DFT results

Al4LaOs in Pmma; r²SCAN; unit cell volume 232.7 Å³; number of formula units Z 2; volume per atom 19.39 Å³